Simulation summary

According to r²SCAN, for its lowest face, Rb2Ni9In11 (R-3m) has a surface formation energy per unit area of 0.05 J/m2.